Computed values

FeNbTe2 (P3m1) by r2SCAN → unit cell volume 103.0 Å³, number of atoms in the cell 4
CrMg16P16Sr7 (C2/m) by r2SCANh → unit cell volume (80 atoms) 1815 Å³
KAuI2 (P21/c) by r2SCAN+rVV10 → cell volume 596.6 Å³, number of atoms in the cell 16, volume per atom 37.29 Å³
Zr2Au4ZnAl (P-3m1) by PET-OMat-S (machine-learned potential) → unit cell volume 150.1 Å³, number of formula units Z 1, volume per atom 18.77 Å³
CuNiPt2 (P-1) by PET-OMat-S (machine-learned potential) → unit cell volume (8 atoms) 108.7 Å³
BaCdMg (P-6m2) by r2SCAN → volume of the unit cell (Z = 1) 103.2 Å³, volume per atom 34.39 Å³
InSn (Pm-3m) by r2SCAN+SOC → unit cell volume 53.87 Å³, number of atoms in the cell 2, volume per atom 26.93 Å³
fcc Al by PBEsol → cell volume 64.64 Å³, number of atoms in the cell 4, volume per atom 16.16 Å³
rutile O2Pb by r2SCAN → unit cell volume 84.60 Å³, number of formula units Z 2, volume per atom 14.10 Å³
BiGa3PSb (P3m1) by LDA → unit cell volume 155.2 Å³, number of formula units Z 1
Fe3Sn4V3 (P4/mmm) by r2SCAN → cell volume V (10 atoms) 180.5 Å³
Rh2FeSn (I4/mmm) by r2SCAN → volume of the conventional unit cell 119.4 Å³, number of atoms in the cell 8, volume per atom 14.93 Å³
Cu3W13 (Amm2) by HSE06 → cell volume V 488.5 Å³, number of atoms in the cell 32
Ag6Al2Ga4S7Se5 (P1) by r2SCAN → cell volume V (Z = 1) 544.4 Å³
Br5ClRb2Te (I4) by r2SCAN → unit-cell volume 630.3 Å³, number of atoms in the cell 18
Sb (Fm-3m) by PBE → cell volume V (4 atoms) 109.4 Å³